{"compound": "Pd5Au6Zn", "space_group": "Immm", "method": "r2SCAN meta-GGA", "formation energy [eV per atom]": -0.18}
{"compound": "Zn₂IrCa₂", "space_group": "Immm", "method": "r2SCAN meta-GGA", "formation energy [eV per atom]": -0.40}
{"compound": "NiCu", "space_group": "Pmma", "method": "DFT-LDA", "remark": "doubtful: it includes the strain energy of another functional's geometry", "formation energy [eV per atom]": 0.06}
{"compound": "MgLi₃Na₃Cl₈", "space_group": "R3̄m", "method": "r2SCAN meta-GGA", "formation energy [eV per atom]": -2.10}